Simulation summary

| Crystal | Space group | Theory | Electron effective mass [mₑ] |
|---|---|---|---|
| rhombohedral ordered Ba0.5Sr0.5Br2 | No. 166 | r²SCAN+rVV10 | 0.53 |
| tetragonal Br1 Cl5 K2 S1 | No. 107 | HSE06 | 0.51 |